Simulation summary

According to r2SCAN with HSE06 band edges, the point defect V_{Pr} in triclinic NaPr(SeO4)2 [No. 2] has an emission bandwidth at 300 K for electron capture by a center of charge -2 of 0.79 eV. At the DFT-r2SCAN level, trigonal LiPdAlF6 [No. 163] (at T = 600 K) shows a cubic-to-harmonic force ratio in percent at classical thermal displacements of 26, a 100 × τ_4ph⁻¹/τ_total⁻¹ for heat-carrying modes of 11 and a percentage of κ_lat carried by phonon coherences of 19. At the DFT-r2SCAN level, monoclinic K3CaHP2O8 [No. 12] shows a slope of Eg versus pressure of 111 meV/GPa, a calculated band-gap deformation potential dE_g/d ln V of -6.29 eV, a calculated derivative of the smallest direct gap with respect to ln V of -6.29 eV and a bulk modulus −V(∂P/∂V) of 56.8 GPa. At the PET-OMAD-S (machine-learned potential) level, monoclinic La2Se3 [No. 11] shows an average volume per atom of 32 Å3/atom. According to BEEF-vdW, tetragonal CrPt2Cd [No. 123] (keeping the CrPt2Ag lattice) has a magnetization M of 0.0 μB per atom. According to r2SCAN+rVV10, monoclinic Na3Ce2USe6 [No. 12] has a conduction-band effective mass of 0.77 m_0. According to DFT-HSE06, orthorhombic SrNb6O16 [No. 38] has a high-frequency relative permittivity of 5.23, a refractive index of 2.29, a birefringence Δn of 0.331, a sub-gap reflectivity R of 0.153 and an electronic dipole polarizability of 41.5 Å³ per formula unit. According to r2SCAN+rVV10, cubic MgAl2O4 (100) on top of orthorhombic InGaN2 (100) [wurtzite (11-20)] has a shortest interatomic distance across the interface of 1.87 angstrom and an interface dipole Δ of 0.179 eV. At the DFT-PBEsol level, rhombohedral Ta5Cd2C3 [No. 166] shows a calculated energy gap of 0.0 eV. According to r2SCAN+SOC, electrons as charge carriers in monoclinic C6H2KN3O7 [No. 11] (remark: The electrons are so heavy that they may hop rather than move in bands, which the calculation assumes) has a 300 K Seebeck coefficient when doped to 1e+18 carriers per cubic centimeter of -742 uV/K, a 300 K Seebeck coefficient when doped to 1e+19 carriers per cubic centimeter of -544 uV/K, a 300 K Seebeck coefficient when doped to 1e+20 carriers per cubic centimeter of -346 uV/K and a 300 K Seebeck coefficient when doped to 1e+21 carriers per cubic centimeter of -154 uV/K. At the GW (G0W0@r2SCAN) level, monoclinic LaScGe2O7 [No. 5] shows a calculated Eg (direct) of 6.52 eV, a quasiparticle residue at the top of the valence band of 0.77, a QP weight at the CBM of 0.84, a calculated band-gap energy (incl. SOC) of 6.52 eV and a calculated spin-orbit-corrected direct band-gap energy of 6.52 eV. According to DFT-r2SCAN, tetragonal CaPt3B [No. 99] has a B0 of 171 GPa. At the r2SCAN+rVV10 shifted to the HSE06 gap level, monoclinic C6H5FN2O4 [No. 7] shows a threshold energy for direct absorption of 1 per micrometer of 4.66 eV, a calculated offset of the absorption onset above the band gap of 0.04 eV, a threshold energy for direct absorption of 10 per micrometer of 4.66 eV, an optical absorption coefficient for vertical transitions at a wavelength of 589 nm of 0.00 per μm and a η_max of an ideal 0.5 μm thick solar cell (direct transitions only) of 0.0 %. According to DFT-r2SCAN, Ni3Ti-type TiPd3 (at T = 300 K) has a median MFP of heat-carrying phonons of 12 nm, a median group velocity of heat-carrying phonons of 2.4 km/s and a median phonon scattering time for heat-carrying modes of 4.8 ps. At the DFT-r2SCAN level, hexagonal Mn4AuAlC2 [No. 187] shows a PDOS(EF) of manganese 3d orbitals per eV per atom of Mn of 0.26, a PDOS(EF) of gold 5d orbitals per eV per atom of Au of 0.021, a PDOS(EF) of aluminum 3p orbitals per eV per atom of Al of 0.045 and a PDOS(EF) of carbon 2p orbitals per eV per atom of C of 0.039. At the r2SCAN+rVV10 level, the (100) surface plane of tetragonal BeAg2SnSe4 [No. 82] (t_film = 5.9 Å) shows a surface ionization energy of 5.5 eV. According to DD-r2SCANH, chalcopyrite AgGaS2 [I-42d] (+3% biaxial strain in the (110) plane) has a calculated direct gap Eg,dir of 2.461 eV. When unstrained AgGaS2 (I-42d) is measured, the band gap is 2.7 eV. According to DFT-r2SCAN, Sc3ReO [C2/m] has a red-green coordinate a* minus yellow-blue coordinate b* of 1.0. At the the study of a defect (r2SCAN+rVV10, against HSE06's band edges) level, the point defect Zn_{i} in monoclinic Hg3SeS2 [No. 9] shows a defect formation energy at mid-gap under the most favorable growth conditions of 0.23 eV and an interstitial E_f at EF = Eg/2 (elemental chemical potential) of -1.23 eV. According to DFT-r2SCAN, Sc4GeSiN [Cmcm] has an average volume per atom of 18 Å3/atom. At the DFT-r2SCAN level, Mn2SiSe4 olivine shows a vibrational free energy at 50 K of 31 meV atom⁻¹, a vibrational free energy at 100 K of 26 meV atom⁻¹, a vibrational free energy at 200 K of 5 meV atom⁻¹, a vibrational free energy at 298 K of -26 meV atom⁻¹, a vibrational free energy at 600 K of -166 meV atom⁻¹ and a vibrational free energy at 1000 K of -410 meV atom⁻¹. At the DFT-r2SCAN level, Y4Ni3In16 [P4/mmm] shows a PDOS(EF) of yttrium 4d orbitals per eV per atom of Y of 0.47, a PDOS(EF) of nickel 3d orbitals per eV per atom of Ni of 0.48, a PDOS(EF) of indium 5s orbitals per eV per atom of In of 0.094 and a PDOS(EF) of indium 5p orbitals per eV per atom of In of 0.19. At the DFT-r2SCAN level, orthorhombic Be2PdO4 [No. 65] shows a D_calc of 5.288 g/cm^3, an average distance from each atom to its closest neighbor of 1.941 angstrom, an a of 5.342 angstrom, a cell length b of 7.914 angstrom, a cell length c of 2.799 angstrom and a mean Be-site bond distance (CN = 6) of 1.949 angstrom. At the r2SCAN+rVV10 level, Ba2MgAl2Sb4 [C2/m] shows an energy above the hull (EAH) of 61 meV atom⁻¹, an E_coh per atom of 3.50 eV atom⁻¹, a D_calc of 5.04 g/cm^3 and a ΔHf (incl. SOC) of -0.732 eV atom⁻¹.